Simulation summary

With DFT (PBE), we obtain for CaRuO2Se (P4/mmm, #123) (remark: doubtful; another spin order may be lower) a net moment of 0.60 μB/formula unit.
Calculations on TiMn2Te6 (C2/m, #12) with r2SCAN+rVV10 yield a net moment of 6.06 μB/formula unit.
With DFT (LDA), we obtain for tetrataenite (NiFe) a net moment of 2.97 μB/formula unit.
With r2SCAN+rVV10, we obtain for AgGeBSe4 (Pc, #7) a net moment of 0.00 μB/formula unit.